Calculated properties

Task: estimate the r2SCAN with HSE06 band edges result for the hafnium digermanide/c-BN (110) contact (remark: this method failed its lab check).
Answer: Schottky barrier height for electrons 2.57 eV and Schottky barrier height for holes 3.21 eV

Task: estimate the r2SCAN+rVV10 with HSE06 band edges result for a film of vanadium nitride (100) (Fm-3m) on nickel oxide (100) (Fm-3m) (remark: this method failed a lab check: a barrier's change between two metals on one substrate).
Answer: Schottky barrier height for electrons 1.58 eV and Schottky barrier height for holes 3.05 eV

Q: What does r2SCAN+rVV10 with HSE06 band edges give for Fm-3m Al(111) on P-3m1 Sm2O2S(0001), fit 2 (remark: this method failed a lab check: a barrier's change between two metals on one substrate; 4f levels left out)?
A: The Schottky barrier height for electrons is 0.485 eV and the Schottky barrier height for holes is 3.45 eV.

Q: What does r2SCAN+rVV10 with HSE06 band edges give for a film of magnesium diboride (10-11) (P6/mmm) on SrBi$_2$O$_4$ (100) (C2/m) (remark: this method failed a lab check: a barrier's change between two metals on one substrate)?
A: The Schottky barrier height for electrons is 0.33 eV and the Schottky barrier height for holes is 3.20 eV.

Q: What does DFT-HSE06 give for arsenic replacing silicon at the interface between WSi$_2$(110) and Si(111) (1.95 × 10¹⁴ atoms per square centimeter) (remark: an idealized interface; the same calculation in r2SCAN failed its lab check)?
A: The n-type Schottky barrier Φ$_{Bn}$ is 0.11 eV and the barrier height for hole injection from the contact is 1.05 eV.

Q: What does r2SCAN+rVV10 with HSE06 band edges give for a film of MgAg (100) (Pm-3m) on cadmium fluoride (111) (Fm-3m), coincidence cell 3 (remark: this method failed a lab check: a barrier's change between two metals on one substrate)?
A: The Schottky barrier height for electrons is 0.184 eV and the Schottky barrier height for holes is 5.04 eV.

Q: What does r2SCAN+rVV10 with HSE06 band edges give for a film of titanium hydride (101) (I4/mmm) on dicalcium aluminate (110) (Ima2) (remark: this method failed a lab check: a barrier's change between two metals on one substrate)?
A: The Schottky barrier height for electrons is 3.47 eV and the Schottky barrier height for holes is 1.82 eV.

Q: What does r2SCAN+rVV10 with HSE06 band edges give for a film of ruthenium (0001) (P6$_3$/mmc) on calcium sulfide (100) (Fm-3m) (remark: this method failed a lab check: a barrier's change between two metals on one substrate)?
A: The Schottky barrier height for electrons is 0.50 eV and the Schottky barrier height for holes is 2.89 eV.